First-principles data

Formula, Symmetry, Case, Method, Remark, Result, lab value
CuCoRu₆, "Pm3̄, No. 200", -, r2SCAN, -, formation energy from the elements 0.42 eV atom⁻¹, -
Ag₂SrGeS₄, "I222, No. 23", hole-type charge carriers, r²SCAN+SOC, "The undoped crystal's own electrons and holes change the coefficient by 10 μV/K or more up to 10¹⁸ per cm³ at 900 K, and the second set's often at heavier doping and lower temperature too. Those values hang on the gap, and on giving electrons and holes the same relaxation time. r2SCAN usually makes a gap too narrow. HSE06 gives these bands a gap of 1.41 eV", thermopower at 600 K for a doping level of 1e+18 cm⁻³ 491 μV/K; thermopower at 600 K for a doping level of 1e+19 cm⁻³ 296 μV/K; thermopower at 600 K for a doping level of 1e+20 cm⁻³ 124 μV/K, -
Ag₂Pd₄La, "I4/mmm, No. 139", -, r2SCAN, -, elastic tensor component C11 154 GPa; elastic tensor component C12 123 GPa; elastic tensor component C13 92.8 GPa; elastic tensor component C33 175 GPa; elastic tensor component C44 30.7 GPa; elastic tensor component C66 46.7 GPa, -
orthorhombic NaBF₄, -, conduction electrons, r²SCAN+SOC, -, thermopower at 300 K for a doping level of 1e+18 cm⁻³ -434 μV/K; thermopower at 300 K for a doping level of 1e+19 cm⁻³ -241 μV/K; thermopower at 300 K for a doping level of 1e+20 cm⁻³ -84 μV/K, -
amorphous Si4O5N2, -, "interstitial Ag, mean over sites", HSE06, this method failed its lab check in oxides; a learned potential made the glass; HSE06 spreads holes too much in silica; often metastable; the carrier often lies away from the defect, trap level Et − Ev (2+/+) -0.47 eV; trap depth Ec − Et (2+/+) 5.93 eV, -
CrY₂SbO₇, "Imma, No. 74", -, r²SCAN+U, -, absolute value of the spin moment μS at the Cr site (SOC included) 2.48 Bohr magnetons; spin contribution to the total magnetic moment with SOC 3.00 μB per formula unit, -
HgPdF5, C2/c, -, r²SCAN shifted to the HSE06 gap, -, computed optical absorption onset relative to Eg 0.24 eV; photon energy at which the direct absorption coefficient reaches 10 μm⁻¹ 2.85 eV; direct optical absorption coefficient α at λ = 589 nm 0.00 per μm; limiting efficiency of a 0.5-micrometre-thick solar cell based on the direct absorption spectrum 12.7 %, -
Pt₅NiTi, "P4/mmm, No. 123", -, EAM (force field), -, mean atomic volume 15.2 Å³/atom, -
SnGa₂CaO₆, "R3, No. 146", -, r2SCAN, -, computed band gap Eg 2.84 eV, -
IrInSr₂O₆, "Fm3̄m, No. 225", -, r2SCAN, -, mean-field critical temperature 191 K; Weiss temperature θW 191 K; energy width of the spin-wave spectrum 100 meV, -
Au₃Rb₂CsSb₂, "R3̄m, No. 166", -, r²SCAN+D3(BJ), doubtful, electron effective mass 0.37 m0, -
FePdSb4, P21/c, "double counting: fixed, bands: r2scan, kelvin: 600", "r²SCAN+DMFT at 600 K with a fixed double counting, paramagnetic", -, band gap of the paramagnetic state from DMFT 0.0 eV; largest long-lived local moment along one axis in paramagnetic DMFT 1.39 Bohr magnetons; largest DMFT instantaneous local moment m_inst along the spin quantisation axis 2.03 Bohr magnetons, -
Ir₄CoY, "Cmmm, No. 65", -, LDA, doubtful: it includes the strain energy of another functional's geometry, formation energy from the elements -0.24 eV atom⁻¹, -
AlCaSi₂, "P3̄m1, No. 164", -, r2SCAN, -, mean Bader charge on calcium atoms 1.38 e; mean Bader charge on aluminum atoms 1.90 e; mean Bader charge on silicon atoms -1.64 e, -
ordered In₀.₇₅Al₀.₂₅Sb₀.₇₅As₀.₂₅, "Pmm2, No. 25", -, r2SCAN, -, largest normal-mode wavenumber at the simulation cell's Brillouin-zone center 313.4 cm^-1; mixing enthalpy with respect to Pmm2 In₃AlAs₄ and Pmm2 In₃AlSb₄ 17.46 meV atom⁻¹, -
GaₓFe₁₋ₓAs (x = 0.875), "F4̄3m, No. 216", statistically disordered mixed crystal, r2SCAN, "HSE06's gap comes out narrower than the semilocal one, so one of them is wrong", mixing enthalpy 14.3 meV atom⁻¹; solid-solution interaction parameter W 0.262 eV per shared site; net spin magnetic moment per atom 0.00 μ_B/atom; D_calc 5.23 g/cm3; excess volume relative to Vegard's law 0.6 %, -
Ni₆Fe₆CoMn₃, "I4mm, No. 107", "ε_[001] = -1.5%, uniaxial", PBEsol, -, D(E) averaged from about 0.4 eV below to about 0.4 eV above EF 1.288 states/eV per atom; spin polarization around the Fermi energy 7.74 %; largest atomic spin magnetic moment 2.878 Bohr magnetons; energy difference ΔE with respect to the unstrained lattice 1.681 meV atom⁻¹; tension-positive uniaxial stress -2.881 GPa, -
CsRb3Se2, Pmc21, -, r²SCAN+rVV10, -, m*_DOS (electrons) 0.29 m0; electron effective density of states (Nc) at 300 K 3.9e+18 cm⁻³; energy difference between the first and second conduction bands 0.93 eV; effective mass of a hole (m*h) 2.8 m0; mh* (DOS) 2.9 m0; effective density of states in the valence band at 300 K 1.2e+20 cm⁻³, -
CaPt2Zn4, P42/mnm, neutral Zn vacancy, PBEsol, -, total magnetic moment difference (cell with one vacancy minus perfect cell) 0.00 Bohr magnetons, -
Pt₃TeS₃Se₂, "Cm, No. 8", -, r²SCAN-L, doubtful: it includes the strain energy of another functional's geometry, formation energy from the elements -0.38 eV atom⁻¹, -
Ca2BiO4, Pbam, -, r2SCAN, -, mean Bader charge on calcium atoms 1.58 e; mean Bader charge on bismuth atoms 2.13 e; mean Bader charge on oxygen atoms -1.32 e, -
AgAuPd, "I4mm, No. 107", -, PBEsol, -, mean atomic volume 16.0 Å³/atom, -
Zr3Zn5, Cmcm, -, r2SCAN, -, spectral reflectance R(λ) at 450 nm 47 %; spectral reflectance R(λ) at 550 nm 47 %; spectral reflectance R(λ) at 633 nm 54 %; spectral reflectance R(λ) at 650 nm 56 %, -
Pd₃Ca₂, "Immm, No. 71", -, r²SCAN+rVV10, -, mean atomic volume 20.6 Å³/atom, -
wolframite-type WZnO₄, -, -, PBE+U, -, formation energy from the elements -2.05 eV atom⁻¹, "formation enthalpy = -1230.9 kJ/mol (monoclinic, 298 K)"
Sr2MgPd4Ga3, P-4m2, -, r2SCAN, -, shear modulus μ 20.0 GPa; modulus of elasticity 55.5 GPa; ν 0.38; D_calc 6.81 g/cm3; bulk modulus 79.6 GPa; universal anisotropy 1.2, -
ordered Mg₀.₅Cd₀.₂₅Zn₀.₂₅Te₀.₅Se₀.₅, "Pmm2, No. 25", -, r²SCAN+D3(BJ)-ATM, -, directional harmonic mean hole mass ⟨1/mh*⟩⁻¹ 0.387 m0; largest normal-mode wavenumber at the simulation cell's Brillouin-zone center 279.8 cm^-1; mixing enthalpy with respect to Pmm2 Mg₂CdZnTe₄ and Pmm2 Mg₂CdZnSe₄ 20.55 meV atom⁻¹, -
amorphous Si₀.₆₈Al₀.₂₂Ti₀.₁O₁.₈₉, -, -, r²SCAN+rVV10, a learned potential made the glass, material density 2.450 g/cm3; modulus of elasticity 71.905 GPa; ⟨CN_cation⟩ 4.086; average bond length 1.673 Å; formation energy per atom (E_form) -3.029 eV atom⁻¹, -
CoNb₄Si(100) slab, "P4/mcc, No. 124", terminated by Nb over Nb and Co, r2SCAN, -, electron work function 3.73 eV, -
NbTaSn₂O₇, "Cm, No. 8", "ε_[001] = +1%, uniaxial", r2SCAN, without LO-TO splitting, highest optical phonon frequency at Γ 837 cm^-1, -
Mg2SnGeS6, R3, -, SevenNet-l3i5 (machine-learned potential), -, lowest ω_opt(Γ) (< 0 if imaginary) 79.22 cm^-1, -
hexagonal La2O3, P-3m1, N on O's site next to Si on La's site, HSE06, N_O–Si_La(+5) may not be converged, metastable trap level Et − Ev (5+/4+) 1.85 eV; metastable trap depth Ec − Et (5+/4+) 3.46 eV, -